{"formula": "TiSn2O6", "sg": "P42/mnm", "xc": "Boltzmann equation in r²SCAN", "share of the lattice thermal conductivity that is tunnelling between modes at 300 K by the Boltzmann equation in r2SCAN [%]": 2.85, "ratio of the best direction's lattice thermal conductivity to the worst's at 300 K by the Boltzmann equation in r2SCAN": 1.20, "lattice thermal conductivity in r2SCAN at 300 K in the worst direction [W/(m K)]": 17.6, "mean width of the phonons, as a share of their frequency, at 300 K by the Boltzmann equation in r2SCAN [%]": 1.43, "mean lattice thermal conductivity at 300 K by the Boltzmann equation in r2SCAN [W/(m K)]": 18.81}
{"formula": "AgInSiSe4", "sg": "I-4", "xc": "Boltzmann equation in r²SCAN+rVV10", "share of the lattice thermal conductivity that is tunnelling between modes at 300 K by the Boltzmann equation in r2SCAN [%]": 3.27, "ratio of the best direction's lattice thermal conductivity to the worst's at 300 K by the Boltzmann equation in r2SCAN": 1.12, "lattice thermal conductivity in its worst direction at 300 K by the Boltzmann equation in r2SCAN [W/(m K)]": 1.93, "mean width of the phonons, as a share of their frequency, at 300 K by the Boltzmann equation in r2SCAN [%]": 2.20, "mean lattice thermal conductivity in r2SCAN with dispersion forces at 300 K [W/(m K)]": 2.08}